Calculated properties

We ran DFT-HSE06 on Al2Cu2MgCa in No. 164 and found that its density of states within about 0.2 eV of the Fermi energy is 0.306 states/eV per atom.
When rock-salt LaO (under biaxial strain of -1.5% in the (001) plane) is calculated with HISS+SOC, the density of states within about 0.2 eV of the Fermi energy is 0.385 states/eV per atom and the average electron speed at the Fermi level is 9.332 10⁵ m/s.
When Sc6Mg2NO in No. 225 is calculated with DFT-PBEsol (remark: doubtful: the average over energy may be far from the value at the Fermi level itself, and can even change the other way), the density of states within about 0.2 eV of the Fermi energy is 0.803 states/eV per atom.
We ran optB88-vdW on Rh5Ti in No. 65 (at 15 GPa) and found that its density of states within about 0.2 eV of the Fermi energy is 1.031 states/eV per atom.
When a (010) slab of Hf2O in No. 58 (8.5 Å thick layer) is calculated with WC, the density of states within about 0.2 eV of the Fermi energy is 0.972 states/eV per atom.
We ran TM on Co6W in No. 139 (remark: doubtful) and found that its density of states within about 0.2 eV of the Fermi energy is 1.006 states/eV per atom.
We ran DFT-HSE06 on MoPtAl2 in P4/mmm (on the lattice of MoCuAl2) and found that its density of states within about 0.2 eV of the Fermi energy is 0.419 states/eV per atom and its average electron speed at the Fermi level is 3.404 10⁵ m/s.
We ran DFT-HSE06 on Cu3Pt in R-3m and found that its density of states within about 0.2 eV of the Fermi energy is 0.312 states/eV per atom and its average electron speed at the Fermi level is 8.927 10⁵ m/s.
When Sn2GeSi in P3m1 (-0.75% biaxial strain in the (11-20) plane) is calculated with DFT-PBEsol, the density of states within about 0.2 eV of the Fermi energy is 0.271 states/eV per atom, the average electron speed at the Fermi level is 4.403 10⁵ m/s, the E_strain is 0.860 meV per atom and the average in-plane stress (tensile positive) is -0.640 GPa.
When AlNi6Hf in No. 187 is calculated with DFT-r2SCAN, the density of states within about 0.2 eV of the Fermi energy is 0.932 states/eV per atom.
We ran HSE12s on AlSc2N in No. 194 and found that its density of states within about 0.2 eV of the Fermi energy is 0.441 states/eV per atom, its arithmetic mean of the Voigt and Reuss shear moduli is 90.72 GPa, its VRH Young's modulus is 217.0 GPa, its C11 is 241.4 GPa, its C12 is 61.10 GPa and its C13 is 53.04 GPa.
When Mo8Cu in No. 139 is calculated with MS0, the density of states within about 0.2 eV of the Fermi energy is 0.733 states/eV per atom.
When W5HfTa4 in No. 123 is calculated with DFT-HSE06, the density of states within about 0.2 eV of the Fermi energy is 0.764 states/eV per atom.
We ran OFR2 on V5Se4 in No. 87 (at 12 GPa) and found that its density of states within about 0.2 eV of the Fermi energy is 0.634 states/eV per atom.
When Ir2CoTa in No. 119 is calculated with MS-B86bl, the density of states within about 0.2 eV of the Fermi energy is 0.816 states/eV per atom and the average electron speed at the Fermi level is 2.720 10⁵ m/s.
When AlGaZn2La in No. 44 (at 4 GPa) is calculated with AM05, the density of states within about 0.2 eV of the Fermi energy is 0.284 states/eV per atom.
We ran vdW-DF-cx on a (100) slab of Cu5Pd7 in No. 12 (7.2 Å thick layer) (remark: doubtful: the cells may differ in a second way, such as a distortion that only some of them made, so their differences needn't come from the stated change) and found that its density of states within about 0.2 eV of the Fermi energy is 1.422 states/eV per atom.
When gamma-Nb4N3 in No. 139 (+1.5% [110] uniaxial strain) is calculated with DFT-PBEsol, the density of states within about 0.2 eV of the Fermi energy is 0.411 states/eV per atom, the E_strain is 2.779 meV per atom and the uniaxial stress σ (positive in tension) is 5.330 GPa.
We ran DFT-PBEsol on Al2Ni3Ca in No. 191 (remark: doubtful) and found that its density of states within about 0.2 eV of the Fermi energy is 0.395 states/eV per atom.
We ran DFT-PBEsol on a (001) slab of Al2Cu3Ag2 in No. 12 (6.9 Å thick layer) and found that its density of states within about 0.2 eV of the Fermi energy is 0.283 states/eV per atom.
We ran OFR2 on ordered Cs0.5Na0.5CdSb in No. 164 and found that its density of states within about 0.2 eV of the Fermi energy is 0.072 states/eV per atom.
We ran DFT-HSE06 on LaZn5Ga2 in Immm and found that its density of states within about 0.2 eV of the Fermi energy is 0.243 states/eV per atom.
We ran r2SCAN+rVV10 on PtCu2Ni in No. 123 and found that its density of states within about 0.2 eV of the Fermi energy is 1.072 states/eV per atom and its average electron speed at the Fermi level is 3.083 10⁵ m/s.
When ReW2Ta2 in No. 107 is calculated with optB88-vdW, the density of states within about 0.2 eV of the Fermi energy is 0.340 states/eV per atom.
When Sn3Pt2 in No. 11 (under biaxial strain of +1.5% in the (010) plane) is calculated with DFT-PBEsol, the density of states within about 0.2 eV of the Fermi energy is 0.337 states/eV per atom and the average in-plane stress (tensile positive) is 1.631 GPa.
When Rh2CrAg in No. 123 (constrained to the MgCrRh2 lattice) is calculated with r2SCAN+SOC, the density of states within about 0.2 eV of the Fermi energy is 0.882 states/eV per atom, the largest local magnetic moment (spin contribution) is 2.607 μ_B and the magnitude of the largest atomic orbital magnetic moment is 0.025 μ_B.
We ran PBEsol+SOC on CuRu in No. 51 (remark: doubtful) and found that its density of states within about 0.2 eV of the Fermi energy is 0.947 states/eV per atom.
We ran revTPSS on orthorhombic IrV (remark: doubtful: the average over energy may be far from the value at the Fermi level itself, and can even change the other way) and found that its density of states within about 0.2 eV of the Fermi energy is 0.607 states/eV per atom.
We ran DFT-r2SCAN on CdAuHf4C2 in No. 187 and found that its density of states within about 0.2 eV of the Fermi energy is 0.483 states/eV per atom.
We ran TM on Ti6Si2BC in No. 12 (under biaxial strain of -1% in the (001) plane) and found that its density of states within about 0.2 eV of the Fermi energy is 0.644 states/eV per atom.
We ran MS0 on PbHfMg2 in No. 123 (under +6.75% shear between [100] and [001]) and found that its density of states within about 0.2 eV of the Fermi energy is 0.460 states/eV per atom, its average electron speed at the Fermi level is 5.933 10⁵ m/s, its E_strain is 15.01 meV per atom and its σ_shear is 3.317 GPa.
We ran SG4 on WRu3CoSi5 in P4mm and found that its density of states within about 0.2 eV of the Fermi energy is 0.477 states/eV per atom.